DFT results

| Compound | Symmetry | Theory | Result |
|---|---|---|---|
| Cu3SiTe4 | I-42m | r²SCAN | shear modulus 22 GPa; Young's modulus 60 GPa |
| Yb2Pb | P63/mmc | r²SCAN | shear modulus 25.9 GPa; Young's modulus 64.2 GPa; Poisson ratio 0.24; density 10.5 g/cm³; hydrostatic bulk modulus 40.5 GPa; universal anisotropy index 0.32 |
| tetragonal LaY2Au3 intermetallic | P4/mmm | r²SCAN | shear modulus 27.0 GPa; Young's modulus 73.3 GPa; Poisson ratio 0.36; density 10.4 g/cm³; hydrostatic bulk modulus 86.3 GPa; universal anisotropy index 0.06 |
| monoclinic Ti4Ta2C5 (titanium tantalum carbide) | C2/m | r²SCAN | shear modulus 170 GPa; Young's modulus 410 GPa; Poisson ratio 0.20; density 8.09 g/cm³; hydrostatic bulk modulus 230 GPa; universal anisotropy index 0.08 |